Simulation summary

With DFT (r2SCAN), we obtain for hexagonal Sc2Fe3Ir [P6_3/mmc] a magnetic moment per atom of 1.1 μB per atom.
Calculations on Ca3MnBi2O9 [P-3m1] with DFT (r2SCAN) yield a magnetic moment per atom of 0.2 μB per atom.
With r2SCAN+U, we obtain for Na4MgNi4O10 [P1] a magnetic moment per atom of 0.1 μB per atom.
With DFT (r2SCAN), we obtain for tetragonal Zr3Mn [P4/mmm] a magnetic moment per atom of 0.0 μB per atom.
Calculations on hexagonal CaRh6Si3As [P-6m2] with DFT (r2SCAN) yield a magnetic moment per atom of 0.0 μB per atom.
With DFT (r2SCAN), we obtain for the (100) surface of monoclinic chromium diarsenide [C2/m] (3.8 Å film) a magnetic moment per atom of 0.9 μB per atom.
Calculations on CuCoAl [P-62m] with DFT (PBEsol) yield a magnetic moment per atom of 0.2 μB per atom.
Calculations on cubic HfRuCoAl [F-43m] (on the lattice of HfRuIrAl) with hybrid DFT (HSE06) yield a magnetic moment per atom of 0.0 μB per atom.
With r2SCAN+U, we obtain for monoclinic SrLaTi2O6 [Pc] a magnetic moment per atom of 0.1 μB per atom.
Calculations on Ce2NiGa12 [P4/nbm] with DFT (r2SCAN) yield a magnetic moment per atom of 0.0 μB per atom.
Calculations on tetragonal Y5Ni2Zn [I4/mcm] with DFT (r2SCAN) yield a magnetic moment per atom of 0.0 μB per atom.
Calculations on ZnFe2Cl8 [C2/m] with r2SCAN+U+rVV10 yield a magnetic moment per atom of 0.0 μB per atom.